Simulation summary

r2SCAN gives Sr$_{3}$HoRhO$_{6}$ [R-3c] (at 300 K) a third- to second-order force ratio F$_{3}$/F$_{2}$ in percent at classical thermal displacements of 14, a percentage of the inverse lifetime of heat-carrying phonons due to four-phonon collisions of 4 and a tunnelling contribution as a percentage of thermal conductivity of 8.
r2SCAN+U gives KV(HPO$_{3}$)$_{2}$ [Cmc2$_{1}$] (at 300 K) a third- to second-order force ratio F$_{3}$/F$_{2}$ in percent at classical thermal displacements of 15.
r2SCAN gives ZnS [P3m1] (at 300 K) a third- to second-order force ratio F$_{3}$/F$_{2}$ in percent at classical thermal displacements of 20, a percentage of the inverse lifetime of heat-carrying phonons due to four-phonon collisions of 18 and a tunnelling contribution as a percentage of thermal conductivity of 2.
r2SCAN predicts that Ca4SbAsO [I4mm] (at 600 K) has a third- to second-order force ratio F$_{3}$/F$_{2}$ in percent at classical thermal displacements of 23, a percentage of the inverse lifetime of heat-carrying phonons due to four-phonon collisions of 15 and a tunnelling contribution as a percentage of thermal conductivity of 14.
r2SCAN predicts that LiAg$_{3}$Ru$_{2}$O$_{6}$ [C2/m] (at 600 K) has a third- to second-order force ratio F$_{3}$/F$_{2}$ in percent at classical thermal displacements of 25, a percentage of the inverse lifetime of heat-carrying phonons due to four-phonon collisions of 21 and a tunnelling contribution as a percentage of thermal conductivity of 9.
r2SCAN gives Sr$_{2}$ZnGe$_{2}$OS$_{6}$ [P-42$_{1}$m] (at 600 K) a third- to second-order force ratio F$_{3}$/F$_{2}$ in percent at classical thermal displacements of 25, a percentage of the inverse lifetime of heat-carrying phonons due to four-phonon collisions of 16 and a tunnelling contribution as a percentage of thermal conductivity of 25.
r2SCAN predicts that Gd(SO$_{4}$)(OH) [P2$_{1}$/c] (at 300 K) has a third- to second-order force ratio F$_{3}$/F$_{2}$ in percent at classical thermal displacements of 13.
r2SCAN gives Cr$_{2}$Al [I4/mmm] (at 600 K) a third- to second-order force ratio F$_{3}$/F$_{2}$ in percent at classical thermal displacements of 16, a percentage of the inverse lifetime of heat-carrying phonons due to four-phonon collisions of 15 and a tunnelling contribution as a percentage of thermal conductivity of 0.00.
r2SCAN gives SrAu$_{2}$S$_{4}$ [I4$_{1}$/a] (at 300 K) a third- to second-order force ratio F$_{3}$/F$_{2}$ in percent at classical thermal displacements of 17, a percentage of the inverse lifetime of heat-carrying phonons due to four-phonon collisions of 7 and a tunnelling contribution as a percentage of thermal conductivity of 2.
r2SCAN predicts that SrAl$_{2}$As$_{2}$O$_{7}$ [R32] (at 300 K) has a third- to second-order force ratio F$_{3}$/F$_{2}$ in percent at classical thermal displacements of 15, a percentage of the inverse lifetime of heat-carrying phonons due to four-phonon collisions of 11 and a tunnelling contribution as a percentage of thermal conductivity of 5.
r2SCAN predicts that Ca$_{5}$MgS$_{6}$ [C2/m] (at 300 K) has a third- to second-order force ratio F$_{3}$/F$_{2}$ in percent at classical thermal displacements of 17 and a percentage of the inverse lifetime of heat-carrying phonons due to four-phonon collisions of 17.
r2SCAN+rVV10 predicts that Ca$_{2}$SnS$_{4}$ [Pnma] (at 300 K) has a third- to second-order force ratio F$_{3}$/F$_{2}$ in percent at classical thermal displacements of 20, a percentage of the inverse lifetime of heat-carrying phonons due to four-phonon collisions of 8 and a tunnelling contribution as a percentage of thermal conductivity of 7.
r2SCAN+U gives KMnPO3F3 [P21/c] (at 300 K) a third- to second-order force ratio F$_{3}$/F$_{2}$ in percent at classical thermal displacements of 15, a percentage of the inverse lifetime of heat-carrying phonons due to four-phonon collisions of 22 and a tunnelling contribution as a percentage of thermal conductivity of 25.
r2SCAN gives MgSnN$_{2}$ [I-42d] (at 300 K) a third- to second-order force ratio F$_{3}$/F$_{2}$ in percent at classical thermal displacements of 16, a percentage of the inverse lifetime of heat-carrying phonons due to four-phonon collisions of 3 and a tunnelling contribution as a percentage of thermal conductivity of 0.00.
r2SCAN+rVV10 gives antifluorite Rb$_{2}$O [Fm-3m] (at 300 K) a third- to second-order force ratio F$_{3}$/F$_{2}$ in percent at classical thermal displacements of 24, a percentage of the inverse lifetime of heat-carrying phonons due to four-phonon collisions of 20 and a tunnelling contribution as a percentage of thermal conductivity of 7.
r2SCAN predicts that Sc6TeO12 [R-3] (at 600 K) has a third- to second-order force ratio F$_{3}$/F$_{2}$ in percent at classical thermal displacements of 19, a percentage of the inverse lifetime of heat-carrying phonons due to four-phonon collisions of 18 and a tunnelling contribution as a percentage of thermal conductivity of 26.
r2SCAN gives double perovskite Eu$_{2}$HoTaO$_{6}$ (at 300 K) a third- to second-order force ratio F$_{3}$/F$_{2}$ in percent at classical thermal displacements of 16, a percentage of the inverse lifetime of heat-carrying phonons due to four-phonon collisions of 7 and a tunnelling contribution as a percentage of thermal conductivity of 11.
r2SCAN+U gives GaVO3 [Cmcm] (at 300 K) a third- to second-order force ratio F$_{3}$/F$_{2}$ in percent at classical thermal displacements of 14, a percentage of the inverse lifetime of heat-carrying phonons due to four-phonon collisions of 3 and a tunnelling contribution as a percentage of thermal conductivity of 2.
r2SCAN gives AgAuSe$_{4}$ [P2/c] (at 600 K) a third- to second-order force ratio F$_{3}$/F$_{2}$ in percent at classical thermal displacements of 28, a percentage of the inverse lifetime of heat-carrying phonons due to four-phonon collisions of 24 and a tunnelling contribution as a percentage of thermal conductivity of 19.
r2SCAN gives Tm$_{2}$O$_{3}$ [Ia-3] (at 300 K) a third- to second-order force ratio F$_{3}$/F$_{2}$ in percent at classical thermal displacements of 14, a percentage of the inverse lifetime of heat-carrying phonons due to four-phonon collisions of 2 and a tunnelling contribution as a percentage of thermal conductivity of 5.
r2SCAN+U gives β-LiFePO$_{4}$ (at 600 K) a third- to second-order force ratio F$_{3}$/F$_{2}$ in percent at classical thermal displacements of 21, a percentage of the inverse lifetime of heat-carrying phonons due to four-phonon collisions of 16 and a tunnelling contribution as a percentage of thermal conductivity of 18.
r2SCAN+rVV10 predicts that 1T-ZrSe2 [P-3m1] (at 300 K) has a third- to second-order force ratio F$_{3}$/F$_{2}$ in percent at classical thermal displacements of 18, a percentage of the inverse lifetime of heat-carrying phonons due to four-phonon collisions of 7 and a tunnelling contribution as a percentage of thermal conductivity of 1.
r2SCAN predicts that MgZnPtO4 [Imma] (at 300 K) has a third- to second-order force ratio F$_{3}$/F$_{2}$ in percent at classical thermal displacements of 15, a percentage of the inverse lifetime of heat-carrying phonons due to four-phonon collisions of 6 and a tunnelling contribution as a percentage of thermal conductivity of 1.
r2SCAN+U predicts that MgFeTi4O10 [Amm2] (at 300 K) has a third- to second-order force ratio F$_{3}$/F$_{2}$ in percent at classical thermal displacements of 14, a percentage of the inverse lifetime of heat-carrying phonons due to four-phonon collisions of 7 and a tunnelling contribution as a percentage of thermal conductivity of 10.